Calculated properties

[DFT (PBEsol)] CaRhAl (space group P-62m): room-temperature resistivity = 25.3 μΩ·cm
[r2SCAN meta-GGA] MgPt6Al5 (space group C2/m) (remark: metallic, and in good metals electrons carry most of the heat): K/G = 3.33, longitudinal wave speed cL = 4.55 km s⁻¹, vt = 2.11 km s⁻¹, average sound speed v_avg = 2.37 km s⁻¹, θD = 289 K, κph,min = 0.82 W/(m K)
[r2SCAN meta-GGA] RbAuC2 (space group P4/mmm), -1.5% uniaxial strain parallel to [001]: unit cell dimension a = 4.494 Å, c lattice constant = 5.113 Å, ρ = 4.928 g/cm³, average distance from each atom to its closest neighbor = 1.910 Å, minimum first-shell coordination distance d_min of C = 1.232 Å, d_max from C to its first coordination shell = 1.232 Å
[r2SCAN + spin-orbit coupling] SrB2S4 (space group R-3), hole transport: largest ratio of power factor to scattering time at room temperature = 15 ×10¹⁰ W/(m K² s), largest ratio of power factor to scattering time at 600 K = 19 ×10¹⁰ W/(m K² s), largest ratio of power factor to scattering time at 900 K = 19 ×10¹⁰ W/(m K² s)
[r2SCAN+rVV10] CrSiS3 (space group R-3): average Cr Bader charge = 1.40 e, average Si Bader charge = 1.99 e, average S Bader charge = -1.13 e
[DFT (PBEsol)] MoFe2GaN (space group P4/mmm): lowest zone-centre optic mode frequency (negative when imaginary) = 84.46 cm⁻¹
[r2SCAN meta-GGA] GdNi4P2 (space group P42/mnm): ρλ product along the least favorable axis = 19.3 ×10⁻¹⁶ Ω m²
[r2SCAN+rVV10] Si0.5Y0.32Al0.18O1.75 glass (remark: a learned potential made the glass): optical dielectric constant = 2.83, static dielectric constant ε0 = 9.07
[HSE06 hybrid DFT] Si, diffusion of interstitial Pt, charge state 0: migration barrier for 3D percolation = 0.28 eV
[HSE06+BSE] AgBC4N4 (space group P-43m), +0.8% biaxial strain in the (001) plane: ground-state direct-exciton binding energy = 1.873 eV, lowest bright exciton energy = 4.371 eV, E_onset (α = 10 μm⁻¹) = 4.227 eV, reflectivity at 589 nm = 6.095 %, refractive index at 589 nm = 1.656
[r2SCAN meta-GGA] sinoite (Si2N2O), complex of B substituting for Si and Al substituting for Si: charge-state transition level (-1/0) referenced to the VBM = 0.47 eV, charge-state transition level (-2/-1) referenced to the VBM = 1.54 eV
[strained cells' stresses (r2SCAN+rVV10)] MgTe8 (space group C2), temperature: 600, bands: hse06, carriers: holes, doping: 19: longitudinal elastic constant supplied to AMSET = 47 GPa
[r2SCAN+rVV10 with HSE06 band edges] rock salt PbS, F substituting for S, growth conditions most conducive to defect formation (remark: further charges may be stable): formation energy (EF = Eg/2) = 0.46 eV
[HSE06 hybrid DFT] Bi2Al4O9 (space group Pbam), Ga substituting for Al (6-fold site), 1 in 8: calculated largest spacing between adjacent energy levels near the Fermi level = 4.269 eV, calculated energy separation between the highest filled and lowest empty states = 4.269 eV
[r2SCAN meta-GGA] ErNiGe3 (space group Cmmm): shear modulus μ = 65 GPa, E = 164 GPa
[r2SCAN meta-GGA] D022 NbAl3, T/K = 300: v_median of heat carriers along the axis of smallest κ = 3.3 km s⁻¹, median lifetime of phonons carrying heat along the worst-conducting direction = 13 ps
[r2SCAN meta-GGA] In2Ta3S6 (space group R32): elastic tensor component C11 = 153 GPa, elastic tensor component C12 = 38.0 GPa, elastic tensor component C13 = 6.4 GPa, elastic tensor component C33 = 21.4 GPa, elastic tensor component C44 = 11.8 GPa, elastic tensor component C14 = 0.5 GPa
[r2SCAN+D3(BJ)] PdGeSe4 (space group P2/m), +3% biaxial strain in the (100) plane: unit cell dimension a = 6.056 Å, lattice constant b = 3.735 Å, c lattice constant = 6.446 Å, ρ = 5.982 g/cm³, average distance from each atom to its closest neighbor = 2.535 Å, minimum first-shell coordination distance d_min of Ge = 2.548 Å
[HSE06 hybrid DFT] A15 Nb3Ir, Lu substituting for Nb, Lu doping level: 4.17%: near-Fermi-level density of states (DOS, window half-width ≈ 0.4 eV) = 0.446 states/eV per atom
[r2SCAN meta-GGA] TiTa2Fe8Al (space group P3m1): bulk modulus K = 163 GPa
[r2SCAN + spin-orbit coupling] pyrite-type ZnSe2, electrons in the conduction band (remark: The undoped crystal's own electrons and holes change the coefficient by 10 μV/K or more up to 10¹⁸ per cm³ at 900 K, and the second set's often at heavier doping and lower temperature too. Those values hang on the gap, and on giving electrons and holes the same relaxation time. r2SCAN usually makes a gap too narrow. HSE06 gives these bands a gap of 1.64 eV): largest ratio of power factor to scattering time at room temperature = 21 ×10¹⁰ W/(m K² s), largest ratio of power factor to scattering time at 600 K = 48 ×10¹⁰ W/(m K² s), largest ratio of power factor to scattering time at 900 K = 65 ×10¹⁰ W/(m K² s)
[HSE06+BSE] YSbO2S (space group P3m1): ground-state direct-exciton binding energy = 0.246 eV, lowest bright exciton energy = 3.088 eV, index of refraction n at a wavelength of 589 nm accounting for electron-hole attraction = 2.981
[r2SCAN+rVV10] hexagonal titanium(10-10)/orthorhombic copper cadmium germanium sulfide (010) (remark: this method failed a lab check: work of separation): interface separation energy = 3.06 J/m²
[r2SCAN meta-GGA] Ra2ZnIrO6 (space group Fm-3m): average Bader volume per Ra atom = 23.4 Å³, average Bader volume per Zn atom = 8.9 Å³, average Bader volume per Ir atom = 10.5 Å³, average Bader volume per O atom = 12.1 Å³